First-principles data

monoclinic CdZnMg4O6 (Pm) was studied in SevenNet-l3i5+D3(BJ) (machine-learned potential), where its unit-cell volume (12 atoms) equals 121.6 Å³.
Within HSE06 hybrid DFT, MnCu2Ga (Fm-3m) is found to have a unit cell volume of 218.7 Å³ and a number of formula units Z of 4.
Within r2SCAN meta-GGA, cubic PaB12 (Fm-3m) is found to have a conventional cell volume of 421.2 Å³, a number of formula units Z of 4 and a volume per atom of 8.100 Å³.
rhombohedral Ga2Zn2O5 (R3m) was studied in r2SCAN meta-GGA, where its unit cell volume (hexagonal axes) equals 294.0 Å³ and its number of atoms in the cell equals 27.
orthorhombic B2AsP (Pmc21) was studied in PET-OMat-S (machine-learned potential), where its volume of the conventional unit cell (Z = 2) equals 102.7 Å³.
Ba4CaZnSi8B4O28 (Cm) was studied in PBE0, where its cell volume V (92 atoms) equals 1208 Å³.
cubic Cu4YCd (F-43m) was studied in MS-PBEl, where its unit cell volume (Z = 4) equals 367.5 Å³.
Within r2SCAN+SOC, matlockite-type PbFI is found to have a volume of the unit cell of 166.1 Å³ and a number of atoms in the cell of 6.
Ti2Ir3RhSn2 (C222) was studied in DFT (PBEsol), where its unit-cell volume equals 247.1 Å³ and its number of atoms in the cell equals 16.
ZnGeO2 (P4/nmm) was studied in rev-vdW-DF2, where its conventional cell volume (8 atoms) equals 108.9 Å³.
WGaP (C2) was studied in MACE-MPA-0 (machine-learned potential), where its unit cell volume (Z = 6) equals 257.6 Å³ and its volume per atom equals 14.31 Å³.
tetragonal Ag2HgSiS4 (I-42m) was studied in r2SCAN meta-GGA, where its volume of the conventional unit cell (Z = 2) equals 358.4 Å³.